Computed values

| Crystal | Symmetry | Theory | Result |
|---|---|---|---|
| Ga3PAsSb | Imm2 | MS-PBEl | volume of the conventional unit cell (Z = 2) 291.4 Å³; volume per atom 24.28 Å³ |
| MoMn2Na2N4 | I-42m | r²SCAN | unit cell volume (18 atoms) 288.4 Å³ |
| Ru3CrSi4 | R3 | r²SCAN | unit-cell volume (hexagonal axes, Z = 3) 308.4 Å³ |
| ReP3 | Pnma | r2SCAN+rVV10 | volume of the unit cell 246.7 Å³; number of formula units Z 4 |
| Zn2ZrS4 | R-3m | r2SCAN+rVV10 | unit cell volume (hexagonal axes, 21 atoms) 452.1 Å³ |
| BaCaP2O6 | P312 | r2SCAN+rVV10 | cell volume 155.8 Å³; number of atoms in the cell 10 |
| In6Pd3Ca | P21/m | r²SCAN | volume of the conventional unit cell 436.6 Å³; number of formula units Z 2 |
| cubic perovskite TiBaO3 | - | GGA-PBE | cell volume 65.03 Å³; number of formula units Z 1 |
| Zr2Sn2PtSe10 | P3m1 | rev-vdW-DF2 | volume of the unit cell (15 atoms) 370.4 Å³ |
| Ti6Sr7GeO21 | R-3 | r²SCAN | cell volume (hexagonal axes) 1237 Å³; number of formula units Z 3 |
| ReGa3 | P42/mnm | r²SCAN | cell volume 294.2 Å³; number of formula units Z 4; volume per atom 18.39 Å³ |
| GeSnC2 | P-4m2 | LAK | cell volume 57.68 Å³; number of formula units Z 1 |
| ZnAg2GeTe4 | I-42m | vdW-DF2 | unit cell volume 558.1 Å³; number of formula units Z 2 |
| GaMgLa | P63/mmc | PET-OMat-S (machine-learned potential) | unit cell volume (6 atoms) 154.1 Å³ |
| Ac2O2Te | I4/mmm | r²SCAN | cell volume V (Z = 2) 247.3 Å³; volume per atom 24.73 Å³ |
| TiN | - | GGA-PBE | unit cell volume 76.73 Å³; number of atoms in the cell 8 |
| CaBa3 | Cmmm | DFT-LDA | cell volume V 393.5 Å³; number of formula units Z 2 |
| TiGeO4 | C2/m | GGA-PBEsol | cell volume V 262.4 Å³; number of formula units Z 4 |
| ZnAl2SnN4 | Pm | PET-OMAD-S (machine-learned potential) | volume of the conventional unit cell (Z = 1) 95.32 Å³ |
| AlPt5 | Cmmm | PET-OMat-S (machine-learned potential) | unit cell volume (12 atoms) 183.0 Å³ |
| CsPrMo2O8 | Pccm | r²SCAN | volume of the unit cell 413.0 Å³; number of atoms in the cell 24 |
| W4Nb3 | I4/mmm | r²SCAN | cell volume (Z = 2) 233.4 Å³ |
| KICl | Cm | HSE | volume of the unit cell 512.5 Å³; number of atoms in the cell 12 |
| CrMn2LiO6 | R3 | GGA-PBE | unit cell volume (hexagonal axes, Z = 3) 280.8 Å³ |